DFT results

| formula | symmetry | functional | remark | result |
|---|---|---|---|---|
| Sn<sub>4</sub>Ca<sub>2</sub>Eu | Immm | HSE06 hybrid DFT | another spin order may be lower | total magnetic moment 7.13 μB per formula unit |
| InGaN2 | Pna21 | r2SCAN meta-GGA | - | magnetic moment 0.00 μB/formula unit |